Simulation summary

With DFT-r2SCAN, we obtain for Sr3ZrFeRuO9 [P3m1] (remark: doubtful; another spin order may be lower) a magnetic moment of 4.00 μB per formula unit. With RPBE, we obtain for intermetallic CeCoIn$_5$ [P4/mmm, #123] a total spin moment of 0.85 μB per formula unit. With vdW-DF, we obtain for Mn8Ru4SiGe3 [P-43m] (remark: doubtful; another spin order may be lower) a net moment per formula unit of 8.06 μB. Calculations on LiGaGe6 [P61] with r2SCAN+rVV10 yield a total spin moment per formula unit of 0.00 μB. Calculations on zirconium bismuth telluride (Zr$_2$BiTe) [P$\bar{6}$m2, #187] with DFT-r2SCAN yield a net magnetic moment of 0.66 μB/formula unit. With DFT-HSE06, we obtain for intermetallic MgZrCo$_4$ [F$\bar{4}$3m, #216] a total magnetic moment per formula unit of 6.05 μB. With DFT-r2SCAN, we obtain for Ce2SbON [I-4m2] a net magnetic moment of 0.00 μB/formula unit. With sX-LDA, we obtain for Zr2VSSe5 [P3m1] (remark: another spin order may be lower) a total magnetic moment per formula unit of 1.11 μB. Calculations on intermetallic IrCu$_2$Zn [P4/mmm, #123] with DFT-r2SCAN yield a total magnetic moment of 0.00 μB per formula unit. Calculations on gold indium gallium oxide (AuInGa$_2$O$_6$) [Cm, #8] with DFT-r2SCAN yield a magnetic moment of 0.00 μB per formula unit. Calculations on MnH₁₀C₈O₁₂ [No. 2] with r2SCAN+U+rVV10 yield a total magnetic moment per formula unit of 5.00 μB. With r2SCAN+rVV10, we obtain for intermetallic CsTl$_4$Bi$_2$ [Pnnm, #58] a total spin moment of 0.00 μB/formula unit.